DFT results

1. monoclinic NiP₂: DFT-r2SCAN per cent change in a-axis length for a unit-cell volume change of 1 per cent 0.64, per cent change in b-axis length for a unit-cell volume change of 1 per cent 0.12, percent expansion of the c axis for 1% volume expansion 0.16
2. AsTeSe (C2/m): r²SCAN+rVV10 per cent change in a-axis length for a unit-cell volume change of 1 per cent 0.61, per cent change in b-axis length for a unit-cell volume change of 1 per cent 0.17, percent expansion of the c axis for 1% volume expansion 0.43
3. inverse spinel Mg₂TiO₄ (Imma): DFT-r2SCAN per cent change in a-axis length for a unit-cell volume change of 1 per cent 0.38, per cent change in b-axis length for a unit-cell volume change of 1 per cent 0.28, percent expansion of the c axis for 1% volume expansion 0.34
4. AgGaTeS (Cc): r²SCAN+rVV10 per cent change in a-axis length for a unit-cell volume change of 1 per cent 0.33, per cent change in b-axis length for a unit-cell volume change of 1 per cent 0.26, percent expansion of the c axis for 1% volume expansion 0.34
5. Zn₂GaO₂N (Cmc2₁): DFT-r2SCAN per cent change in a-axis length for a unit-cell volume change of 1 per cent 0.35, per cent change in b-axis length for a unit-cell volume change of 1 per cent 0.33, percent expansion of the c axis for 1% volume expansion 0.32
6. brannerite-type MgV2O6 (C2/m): DFT-r2SCAN per cent change in a-axis length for a unit-cell volume change of 1 per cent 0.28, per cent change in b-axis length for a unit-cell volume change of 1 per cent -0.11, percent expansion of the c axis for 1% volume expansion 0.49
7. C54 TiSi₂: DFT-r2SCAN per cent change in a-axis length for a unit-cell volume change of 1 per cent 0.34, per cent change in b-axis length for a unit-cell volume change of 1 per cent 0.41, percent expansion of the c axis for 1% volume expansion 0.25
8. Fe₆AlGe (P4/mmm): DFT-r2SCAN per cent change in a-axis length for a unit-cell volume change of 1 per cent 0.36, percent expansion of the c axis for 1% volume expansion 0.28
9. OsCl₄ (Cmmm): r²SCAN+rVV10 per cent change in a-axis length for a unit-cell volume change of 1 per cent 0.28, per cent change in b-axis length for a unit-cell volume change of 1 per cent 0.66, percent expansion of the c axis for 1% volume expansion 0.06